- trigonal Al2CF2 (P-3m1, No. 164): r²SCAN with spin-orbit coupling spin splitting at the valence edge in r2SCAN 0.000 meV, Rashba coefficient of the valence edge in r2SCAN 0.00 eV Å, spin splitting at the conduction edge in r2SCAN 0.000 meV, Rashba coefficient of the conduction edge in r2SCAN 0.00 eV Å, valley splitting of the valence edge in r2SCAN 0.000 meV
- trigonal MgBe2As2 (P-3m1, No. 164): r²SCAN with spin-orbit coupling spin splitting at the valence edge in r2SCAN 0.000 meV, Rashba coefficient of the valence edge in r2SCAN 0.00 eV Å, spin splitting at the conduction edge in r2SCAN 0.000 meV, Rashba coefficient of the conduction edge in r2SCAN 0.00 eV Å, valley splitting of the valence edge in r2SCAN 0.000 meV